Simulation summary

crystal  functional  remark  migration barrier E_m for 3D O diffusion by the vacancy mechanism [eV]
wolframite-type scandium orthotantalate  r²SCAN (on a learned potential's structures, which DFT didn't relax again where its forces were small, with any size correction from that potential's own relaxations)  here with no correction for the supercell's size  1.81